| Formula | Symmetry | System | Theory | Remark | Result |
|---|---|---|---|---|---|
| Au3CuMn2 | Cmmm, no. 65 | - | PBEsol | - | magnetic moment 0.00 μB/atom |
| In2MgSe4 | R-3m, no. 166 | free holes | r2SCAN with spin–orbit coupling | The undoped crystal's own electrons and holes change the coefficient by 10 μV/K or more up to 10¹⁹ per cm³ at 900 K, and the second set's often at heavier doping and lower temperature too. Those values, of which some even have their sign reversed, hang on the gap, and on giving electrons and holes the same relaxation time. r2SCAN usually makes a gap too narrow. HSE06 gives these bands a gap of 1.17 eV | peak τ-scaled power factor σS²/τ at 300 K under the constraint abs(S) ≥ 100 μV K⁻¹ 6.2 ×10¹⁰ W/(m K² s) |
| orthorhombic CaZrO3(100)/cubic BaSnO3(110) junction, coincidence cell 3 | - | - | r2SCAN+rVV10 | - | interfacial work of separation 3.02 J m-2; shortest interatomic distance across the interface 2.07 Å; interface dipole barrier -0.101 eV |
| In4PtY5 | P4/mmm, no. 123 | - | r2SCAN | - | log-log slope of magnetic moment versus volume -0.06; modulus of hydrostatic compression 67.4 GPa |
| BaNb4O12Sr | P2/m, no. 10 | +2.4% (100) biaxial strain | r2SCAN | - | mean atomic volume 13.9 Å3/atom |
| Ba2MnS3 | Cmcm | - | r2SCAN+rVV10 | - | 5p orbital population per Ba atom (occupied states) 6.0; barium 5p band centre (filled states only, valence band top at zero) -12.26 eV; 3d orbital population per Mn atom (occupied states) 5.4; manganese 3d band centre (filled states only, valence band top at zero) -2.37 eV; 3p orbital population per S atom (occupied states) 5.3; sulfur 3p band centre (filled states only, valence band top at zero) -1.90 eV |
| K2O6SnTe | R3, no. 146 | 119Sn nuclear gamma resonance (NGR) spectrum | r2SCAN | - | δ(Sn) relative to CaSnO3 or SnO2 0.18 mm/s; nuclear quadrupole splitting of Sn -0.36 mm/s; V_zz at the Sn nucleus 4.37 ×10²¹ V/m²; (V_xx − V_yy)/V_zz at the Sn site 0.00 |
| cubic In2O3 | - | Si(In)–C(O) pair | r2SCAN | C_O–Si_In(+5) has rearranged away from the named sites; C_O–Si_In(+5) may not be converged; the host may rearrange around C_O(+4) | E_bind (C(O)•••• + Si(In)• ⇌ (C(O)–Si(In))•••••, energy released on pairing) 0.50 eV |
| Al3Mg3Sc2 | Pm, no. 6 | - | r2SCAN | - | 46 component of the elastic stiffness tensor in Voigt notation 15.4 GPa |
| BaPt2S4 | P21/m, no. 11 | - | r2SCAN | - | conduction-band effective mass 2° off the bc-plane normal 0.50 m_e; electron effective mass at 2° from the c axis 1.5 m_e; electron effective mass along b 3.0 m_e |
| LiNa3O7P2 | C2221, no. 20 | - | r2SCAN | - | refractive index for polarisation parallel to the a-axis 1.523; refractive index for polarisation parallel to the b-axis 1.518; refractive index for light polarized along the c axis 1.527 |
| La2EuGe2S8 | Cc | - | r2SCAN+rVV10 | - | d_NN(Ge–S) 2.19 Å; d_NN(La–S) 2.85 Å; d_NN(Eu–S) 2.91 Å |
| CdHgS2 | Pmn21, no. 31 | - | r2SCAN with spin–orbit coupling | The undoped crystal's own electrons and holes change the coefficient by 10 μV/K or more up to 10¹⁸ per cm³ at 600 K and up to 10¹⁹ at 900 K, and the second set's often at heavier doping and lower temperature too. Those values, of which some even have their sign reversed, hang on the gap, and on giving electrons and holes the same relaxation time. r2SCAN usually makes a gap too narrow. HSE06 gives these bands a gap of 1.25 eV | intrinsic σ/τ along the a axis at 600 K 0.0082 ×10¹⁸ per Ω m s; intrinsic σ/τ along the a axis at 900 K 0.12 ×10¹⁸ per Ω m s; σ_bb/τ at zero doping and T = 600 K 0.0074 ×10¹⁸ per Ω m s; σ_bb/τ at zero doping and T = 900 K 0.11 ×10¹⁸ per Ω m s; intrinsic electrical conductivity in the c direction divided by the relaxation time at 600 K 0.0076 ×10¹⁸ per Ω m s; intrinsic electrical conductivity in the c direction divided by the relaxation time at 900 K 0.12 ×10¹⁸ per Ω m s |
| AuC2SiTa4 | P-6m2, no. 187 | - | r2SCAN | - | 5d orbital population per Ta atom (occupied states) 3.9; mean energy of the filled tantalum 5d states measured from the Fermi level -3.68 eV; 5d orbital population per Au atom (occupied states) 9.5; mean energy of the filled gold 5d states measured from the Fermi level -4.99 eV; 3p orbital population per Si atom (occupied states) 2.9; mean energy of the filled silicon 3p states measured from the Fermi level -3.57 eV |
| PdTa2Te6 | C2/m, no. 12 | - | r2SCAN+rVV10 | - | layer height h from lowest to highest nucleus 4.16 Å; interlayer distance in the bulk crystal 6.75 Å; shortest interlayer contact 3.79 Å |
| Hf2N | P-3m1, no. 164 | - | r2SCAN | - | V_zz at the Hf nucleus -2.86 ×10²¹ V/m²; (V_xx − V_yy)/V_zz at the Hf site 0.00; magnitude of the Hf quadrupole coupling constant 233 MHz; highest Hf NQR frequency 50.0 MHz; V_zz at the N nucleus -0.37 ×10²¹ V/m²; (V_xx − V_yy)/V_zz at the N site 0.00 |
| AuC2Pd5 | C2, no. 5 | using the NiPd5C2 cell parameters | HSE03 | - | density of states within about 0.2 eV of the Fermi energy 0.255 states/eV per atom |
| C12H19Ga | P-1 | - | r2SCAN+rVV10 | - | 4s orbital population per Ga atom (occupied states) 0.9; gallium 4s band centre (filled states only, valence band top at zero) -4.93 eV; 4p orbital population per Ga atom (occupied states) 1.3; gallium 4p band centre (filled states only, valence band top at zero) -2.93 eV; 2p orbital population per C atom (occupied states) 3.3; carbon 2p band centre (filled states only, valence band top at zero) -4.01 eV |
| AsPtSb | P21/c, no. 14 | - | BEEF-vdW | doubtful: it includes the strain energy of another functional's geometry | E_f -0.38 eV atom⁻¹ |
| Ba3As14 | P21/c | As vacancy, site 4e at 0.34 0.72 0.72 | r2SCAN+rVV10 with HSE06 band edges | further charges may be stable | transition level ε(0/1−) measured from the VBM 0.87 eV; transition level ε(0/1−) measured down from the CBM 0.89 eV; transition level ε(1−/3−) measured from the VBM 1.55 eV; transition level ε(1−/3−) measured down from the CBM 0.21 eV |
| MoNbS4 | R3m, no. 160 | - | rev-vdW-DF2 | - | magnetic moment 0.00 μB/atom |
| BaNiAu11 | C2/m | - | r2SCAN | - | Ni-site μ_spin magnitude (incl. SOC) 0.56 Bohr magnetons |
| Ag3CsDy2Te5 | Cmcm, no. 63 | - | r2SCAN+rVV10 | - | electron DOS mass m_de 0.78 m_e; effective density of states for electrons at T = 300 K 1.7e+19 per cm³; energy offset of the second conduction band from the first 0.00 eV; hole effective mass m_h* 0.38 m_e; m_dh* 0.49 m_e; effective density of states at the valence band edge at 300 K 8.6e+18 per cm³ |
| Tb6RhCd5 | Immm | (123) surface | r2SCAN | - | surface formation energy 1.05 J m-2 |